When HfZrPt (P4/mmm) is calculated with r2SCAN meta-GGA, the unscreened Drude plasma energy is 4.98 eV, the smallest principal Drude plasma energy ħω_p is 4.49 eV, the lowest plasmon energy is 12.84 eV, the Q<sub>LSP</sub> (−ε′/ε″) at 633 nm is 0.01, the fraction of incident sunlight absorbed by an opaque specimen is 39 % and the visible light transmission (VLT) through a 10 nm film is 19 %. We ran r2SCAN meta-GGA on Co2RhSe6 (C2/m) and found that its unscreened Drude plasma energy is 2.13 eV, its smallest principal Drude plasma energy ħω_p is 1.06 eV, its lowest plasmon energy is 21.59 eV, its fraction of incident sunlight absorbed by an opaque specimen is 50 %, its visible light transmission (VLT) through a 10 nm film is 18 % and its width of the photon-energy range with hyperbolic dispersion is 0.07 eV.